Formula & Symmetry & Method & Result \\
\hline
MgB$_2$C$_2$ & Pnnm, #58 & GGA-PBEsol & conventional cell volume (10 atoms) 91.53 Å³ \\
BeNaAgSiSe4 & C2 & PET-OMat-S (machine-learned potential) & conventional cell volume 1132 Å³; number of formula units Z 6 \\
Li$_3$Sb & Pm$\bar{3}$n, #223 & LDA & conventional cell volume (Z = 2) 134.3 Å³ \\
FeCo & Cmmm, #65 & GGA-PBEsol & conventional cell volume (Z = 2) 44.12 Å³ \\
CuSc$_2$S & Cmcm, #63 & r²SCAN & conventional cell volume 283.8 Å³; number of atoms in the cell 16 \\
AlZr$_2$Ge & P2$_1$/m, #11 & r²SCAN & conventional cell volume 154.0 Å³; number of formula units Z 2 \\
AcK$_2$RbI$_6$ & R3, #146 & r2SCAN+rVV10 & conventional cell volume (hexagonal axes, 30 atoms) 1518 Å³ \\
Fe$_5$Mn$_4$ & I4/mmm, #139 & r²SCAN & conventional cell volume (18 atoms) 232.7 Å³ \\